With r2SCAN, we obtain for the La-Rh-Ga-Al compound LaRhGa2Al4 (space group P4/mmm) a Vzz(La) of 8.50 ×10²¹ V/m², an asymmetry parameter η of the La EFG tensor of 0.00, a magnitude of the La quadrupole coupling constant of 42.4 MHz, a La NQR frequency ν_NQR (highest line) of 9.08 MHz, a Vzz(Rh) of 1.15 ×10²¹ V/m² and an asymmetry parameter η of the Rh EFG tensor of 0.00.
Calculations on the Mg-Ru-Sn compound MgRuSn (space group Imma) with r2SCAN yield a Vzz(Mg) of 3.52 ×10²¹ V/m², an asymmetry parameter η of the Mg EFG tensor of 0.80, a magnitude of the Mg quadrupole coupling constant of 16.9 MHz, a Mg NQR frequency ν_NQR (highest line) of 4.63 MHz, a Vzz(Ru) of -10.5 ×10²¹ V/m² and an asymmetry parameter η of the Ru EFG tensor of 0.28.
With r2SCAN, we obtain for La10Ge3Te3 (space group P-62m) a Vzz(Ge) of 3.94 ×10²¹ V/m², an asymmetry parameter η of the Ge EFG tensor of 0.93, a magnitude of the Ge quadrupole coupling constant of 18.7 MHz, a Ge NQR frequency ν_NQR (highest line) of 2.88 MHz, a Vzz(Te) of 3.24 ×10²¹ V/m² and an asymmetry parameter η of the Te EFG tensor of 0.08.
Calculations on the Mg-Rh-Cu compound MgRhCu4 (space group F-43m) with r2SCAN yield a Vzz(Mg) of 0.00 ×10²¹ V/m², a Vzz(Rh) of 0.00 ×10²¹ V/m², a Vzz(Cu) of -1.62 ×10²¹ V/m², an asymmetry parameter η of the Cu EFG tensor of 0.00, a magnitude of the Cu quadrupole coupling constant of 8.63 MHz and a Cu NQR frequency ν_NQR (highest line) of 4.32 MHz.
With r2SCAN+U+rVV10, we obtain for ordered Hf0.5Ti0.5I3 (space group C2/m) a Vzz(Hf) of -5.58 ×10²¹ V/m², an asymmetry parameter η of the Hf EFG tensor of 0.12, a magnitude of the Hf quadrupole coupling constant of 455 MHz, a Hf NQR frequency ν_NQR (highest line) of 97.4 MHz, a Vzz(Ti) of 5.10 ×10²¹ V/m² and an asymmetry parameter η of the Ti EFG tensor of 0.69.
Calculations on MgSO3 (space group P21/c) with r2SCAN yield a Vzz(Mg) of 1.67 ×10²¹ V/m², an asymmetry parameter η of the Mg EFG tensor of 0.55, a magnitude of the Mg quadrupole coupling constant of 8.04 MHz, a Mg NQR frequency ν_NQR (highest line) of 2.29 MHz, a Vzz(S) of -21.8 ×10²¹ V/m² and an asymmetry parameter η of the S EFG tensor of 0.04.
With r2SCAN, we obtain for lanthanum rhodium fluoride (LaRhF6) (space group R-3) a Vzz(F) of 14.1 ×10²¹ V/m² and an asymmetry parameter η of the F EFG tensor of 0.09.
With r2SCAN, we obtain for the Mg-Al-Sn compound Mg14AlSn (space group Amm2) a Vzz(Al) of 1.43 ×10²¹ V/m², an asymmetry parameter η of the Al EFG tensor of 0.10, a magnitude of the Al quadrupole coupling constant of 5.07 MHz, an Al NQR frequency ν_NQR (highest line) of 1.52 MHz, a Vzz(Sn) of 2.66 ×10²¹ V/m² and an asymmetry parameter η of the Sn EFG tensor of 0.93.
Calculations on chromium vanadium telluride (Cr2VTe4) (space group Cm) with r2SCAN yield a Vzz(V) of -1.23 ×10²¹ V/m², an asymmetry parameter η of the V EFG tensor of 0.79, a magnitude of the V quadrupole coupling constant of 1.55 MHz and a V NQR frequency ν_NQR (highest line) of 0.310 MHz.
Calculations on C2H5KN3O3PS2 (space group P-1) with r2SCAN+rVV10 yield a Vzz(K) of 1.63 ×10²¹ V/m², an asymmetry parameter η of the K EFG tensor of 0.08, a magnitude of the K quadrupole coupling constant of 2.38 MHz, a K NQR frequency ν_NQR (highest line) of 1.19 MHz, a Vzz(P) of 4.78 ×10²¹ V/m² and an asymmetry parameter η of the P EFG tensor of 0.98.
With r2SCAN+rVV10, we obtain for cesium cadmium bromide (Cs3CdBr5) (space group I4/mcm) a Vzz(Cd) of -1.68 ×10²¹ V/m² and an asymmetry parameter η of the Cd EFG tensor of 0.00.
Calculations on silver copper fluoride (AgCu2F4) (space group C2/c) with r2SCAN+U yield a Vzz(Ag) of 6.95 ×10²¹ V/m² and an asymmetry parameter η of the Ag EFG tensor of 0.65.
Calculations on PdAlIrO6 (space group P-31c) with r2SCAN yield a Vzz(Al) of 0.16 ×10²¹ V/m², an asymmetry parameter η of the Al EFG tensor of 0.00, a magnitude of the Al quadrupole coupling constant of 0.569 MHz, an Al NQR frequency ν_NQR (highest line) of 0.171 MHz, a Vzz(O) of 10.6 ×10²¹ V/m² and an asymmetry parameter η of the O EFG tensor of 0.79.
With r2SCAN+rVV10, we obtain for lanthanum scandium telluride (LaScTe2) (space group R3m) a Vzz(Sc) of -0.98 ×10²¹ V/m², an asymmetry parameter η of the Sc EFG tensor of 0.00, a magnitude of the Sc quadrupole coupling constant of 5.22 MHz and a Sc NQR frequency ν_NQR (highest line) of 1.12 MHz.
Calculations on rhombohedral HoOF with r2SCAN yield a Vzz(O) of -0.53 ×10²¹ V/m², an asymmetry parameter η of the O EFG tensor of 0.00, a magnitude of the O quadrupole coupling constant of 0.331 MHz, an O NQR frequency ν_NQR (highest line) of 0.099 MHz, a Vzz(F) of 1.07 ×10²¹ V/m² and an asymmetry parameter η of the F EFG tensor of 0.00.
With r2SCAN, we obtain for weberite-type Na2MgScF7 a Vzz(Mg) of -1.54 ×10²¹ V/m², an asymmetry parameter η of the Mg EFG tensor of 0.18, a magnitude of the Mg quadrupole coupling constant of 7.42 MHz, a Mg NQR frequency ν_NQR (highest line) of 2.21 MHz, a Vzz(Sc) of 3.44 ×10²¹ V/m² and an asymmetry parameter η of the Sc EFG tensor of 0.41.
Calculations on scandium antimonide (Sc2Sb) (space group P4/nmm) with r2SCAN yield a Vzz(Sb) of -0.37 ×10²¹ V/m², an asymmetry parameter η of the Sb EFG tensor of 0.00, a magnitude of the Sb quadrupole coupling constant of 4.81 MHz and a Sb NQR frequency ν_NQR (highest line) of 1.44 MHz.
With r2SCAN, we obtain for the Co-Zn-Ga compound Co2ZnGa5 (space group P4_2/m) a Vzz(Co) of 0.82 ×10²¹ V/m², an asymmetry parameter η of the Co EFG tensor of 0.84, a magnitude of the Co quadrupole coupling constant of 8.35 MHz, a Co NQR frequency ν_NQR (highest line) of 1.66 MHz, a Vzz(Zn) of -12.0 ×10²¹ V/m² and an asymmetry parameter η of the Zn EFG tensor of 0.07.
Calculations on Fr2PuBr6 (space group Fm-3m) with r2SCAN+U yield a Vzz(Fr) of 1.03 ×10²¹ V/m², an asymmetry parameter η of the Fr EFG tensor of 0.00, a Vzz(Br) of 9.84 ×10²¹ V/m², an asymmetry parameter η of the Br EFG tensor of 0.13, a magnitude of the Br quadrupole coupling constant of 73.5 MHz and a Br NQR frequency ν_NQR (highest line) of 36.8 MHz.
With r2SCAN, we obtain for CrNi6In (space group P4/mmm) a Vzz(Cr) of 0.35 ×10²¹ V/m², an asymmetry parameter η of the Cr EFG tensor of 0.00, a magnitude of the Cr quadrupole coupling constant of 1.28 MHz, a Cr NQR frequency ν_NQR (highest line) of 0.640 MHz, a Vzz(In) of 1.12 ×10²¹ V/m² and an asymmetry parameter η of the In EFG tensor of 0.00.
With r2SCAN+rVV10, we obtain for TlGdMnS3 (space group Cmcm) a Vzz(Mn) of -4.28 ×10²¹ V/m², an asymmetry parameter η of the Mn EFG tensor of 0.35, a magnitude of the Mn quadrupole coupling constant of 34.1 MHz and a Mn NQR frequency ν_NQR (highest line) of 10.0 MHz.
With r2SCAN, we obtain for Y2NbIr4Ga3 (space group P-4m2) a Vzz(Y) of 0.90 ×10²¹ V/m², an asymmetry parameter η of the Y EFG tensor of 0.47, a Vzz(Nb) of 0.81 ×10²¹ V/m², an asymmetry parameter η of the Nb EFG tensor of 0.00, a magnitude of the Nb quadrupole coupling constant of 6.30 MHz and a Nb NQR frequency ν_NQR (highest line) of 1.05 MHz.
Calculations on calcium magnesium rhodium arsenide (Ca2MgRh4As3) (space group P-4m2) with r2SCAN yield a Vzz(Ca) of 1.19 ×10²¹ V/m², an asymmetry parameter η of the Ca EFG tensor of 0.25, a magnitude of the Ca quadrupole coupling constant of 1.17 MHz, a Ca NQR frequency ν_NQR (highest line) of 0.249 MHz, a Vzz(Mg) of -0.19 ×10²¹ V/m² and an asymmetry parameter η of the Mg EFG tensor of 0.00.
Calculations on cesium tin sulfide (Cs2SnS14) (space group P2_1/c) with r2SCAN+rVV10 yield a Vzz(Sn) of -1.39 ×10²¹ V/m² and an asymmetry parameter η of the Sn EFG tensor of 0.98.
Calculations on Rb4AuBrCl2 (space group I4/mmm) with r2SCAN+rVV10 yield a Vzz(Br) of -0.141 ×10²¹ V/m², an asymmetry parameter η of the Br EFG tensor of 0.00, a magnitude of the Br quadrupole coupling constant of 1.05 MHz, a Br NQR frequency ν_NQR (highest line) of 0.525 MHz, a Vzz(Cl) of 0.054 ×10²¹ V/m² and an asymmetry parameter η of the Cl EFG tensor of 0.00.
With r2SCAN+rVV10, we obtain for C10H12I8N2Te (space group C2/c) a Vzz(N) of -1.74 ×10²¹ V/m², an asymmetry parameter η of the N EFG tensor of 0.79, a magnitude of the N quadrupole coupling constant of 0.858 MHz, a N NQR frequency ν_NQR (highest line) of 0.814 MHz, a Vzz(Te) of 2.18 ×10²¹ V/m² and an asymmetry parameter η of the Te EFG tensor of 0.90.
With r2SCAN, we obtain for titanium tantalum vanadium boride (TiTa2V2B6) (space group Cmmm) a Vzz(Ti) of 1.42 ×10²¹ V/m², an asymmetry parameter η of the Ti EFG tensor of 0.32, a magnitude of the Ti quadrupole coupling constant of 8.50 MHz, a Ti NQR frequency ν_NQR (highest line) of 1.80 MHz, a Vzz(Ta) of 6.99 ×10²¹ V/m² and an asymmetry parameter η of the Ta EFG tensor of 0.16.
Calculations on KTaCl2F4 (space group P4_2/mcm) with r2SCAN yield a Vzz(K) of -1.23 ×10²¹ V/m², an asymmetry parameter η of the K EFG tensor of 0.00, a magnitude of the K quadrupole coupling constant of 1.80 MHz, a K NQR frequency ν_NQR (highest line) of 0.899 MHz, a Vzz(Ta) of 39.1 ×10²¹ V/m² and an asymmetry parameter η of the Ta EFG tensor of 0.07.
Calculations on copper vanadium oxide (CuV2O6) (space group C2/c) with r2SCAN+U yield a Vzz(Cu) of -17.9 ×10²¹ V/m², an asymmetry parameter η of the Cu EFG tensor of 0.05, a magnitude of the Cu quadrupole coupling constant of 95.4 MHz, a Cu NQR frequency ν_NQR (highest line) of 47.7 MHz, a Vzz(V) of 2.88 ×10²¹ V/m² and an asymmetry parameter η of the V EFG tensor of 0.99.
Calculations on calcium palladium fluoride (CaPd2F6) (space group C2/c) with r2SCAN yield a Vzz(Ca) of 3.22 ×10²¹ V/m², an asymmetry parameter η of the Ca EFG tensor of 0.43, a magnitude of the Ca quadrupole coupling constant of 3.18 MHz and a Ca NQR frequency ν_NQR (highest line) of 0.668 MHz.
Calculations on the Co-Ni-Pt compound CoNi2Pt6 (space group Fmmm) with r2SCAN yield a Vzz(Co) of -8.05 ×10²¹ V/m², a magnitude of the Co quadrupole coupling constant of 81.7 MHz, a Co NQR frequency ν_NQR (highest line) of 17.5 MHz, a Vzz(Ni) of 3.55 ×10²¹ V/m² and an asymmetry parameter η of the Ni EFG tensor of 0.03.
With r2SCAN, we obtain for the Mg-Mn-Zn compound Mg14MnZn (space group Amm2) a Vzz(Mn) of 0.91 ×10²¹ V/m², an asymmetry parameter η of the Mn EFG tensor of 0.47, a magnitude of the Mn quadrupole coupling constant of 7.27 MHz, a Mn NQR frequency ν_NQR (highest line) of 2.10 MHz, a Vzz(Zn) of -1.32 ×10²¹ V/m² and an asymmetry parameter η of the Zn EFG tensor of 0.38.